Task: estimate the HSE06 result for tetragonal Cu$_{3}$AuLi$_{16}$ (I4/m, no. 87) (remark: doubtful: it includes the strain energy of another functional's geometry).
Answer: AuLi$_{4}$–CuLi$_{4}$ mixing energy (I4/m endmembers as reference) 0.010 meV per atom